First-principles data

HSE run on RuNbTa2 in #123, ε_biax = -0.75% in the (100) plane finished: atomic volume = 16.4 A^3/atom
r²SCAN with HSE06 band edges run on stibiocolumbite (NbSbO4), H interstitial finished: charge-state transition level (+1/−1) referenced to the VBM = 2.99 eV, charge-state transition level (+1/−1) under the CBM = 0.73 eV